DFT results

* rhombohedral CdZn3STe3 (R3m): DFT-PBEsol (remark: doubtful) mean electronic relative permittivity 8.823, long-wavelength refractive index (mean over directions) 2.970
* orthorhombic AuHfTiO5 (gold hafnium titanium oxide) (Pmmn): r2SCAN+U density 9.01 g/cm³, energy above competing phases 177 meV/atom
* orthorhombic Ca4AuSnN2 (calcium gold tin nitride) (Amm2): DFT (r2SCAN) interband ε2 (3 eV) 7.8, interband ε2 (5 eV) 5.1
* monoclinic gallium diiodide (C2/m): r2SCAN+rVV10 shifted to the HSE06 gap refractive index at 589 nm (along b) 2.25, refractive index at 589 nm (at 31° from c) 2.43, refractive index at 589 nm (at 40° from a) 2.47
* TiAs2-type hafnium diantimonide (0 1 0), t_film = 11.2 Å: r2SCAN+SOC (remark: doubtful: it includes the strain energy of another functional's geometry) surface energy 0.87 J/m2
* Cu6AuGe2 (P-62m): DFT (r2SCAN) permittivity at 633 nm (ε1) -12, permittivity at 633 nm (ε2) 14
* orthorhombic intermetallic Ba2Zn2In (Immm): DFT (r2SCAN) colour CIELAB (L*) 79, colour CIELAB (a*) 0.00, colour CIELAB (b*) 11, colour CIELAB (C*) 11
* orthorhombic lanthanum lutetium oxide, [100] axis strained uniaxially by +1%: DFT (r2SCAN) lowest optical phonon at the zone centre (negative if imaginary) 75.74 cm⁻¹, mean electronic relative permittivity 4.356, long-wavelength refractive index (mean over directions) 2.087
* rhombohedral Cs3Ag3P2 (cesium silver phosphide) (R-3m): DFT (r2SCAN) volume 31.9 Å³/atom
* cubic Sr4HfP4 (strontium hafnium phosphide) (P-43n): r2SCAN+rVV10 distance to the next valence band 0.00 eV
* monoclinic Zn3CuSn3SiP8 (C2): PET-MAD-S 1.6 (machine-learned potential) bulk modulus 72 GPa
* tetragonal MgNiP (magnesium nickel phosphide) (P4/nmm), point defect Al_Mg, substitution level 1/16: r2SCAN+rVV10 density of states within about 0.4 eV of the Fermi level 0.502 states/eV per atom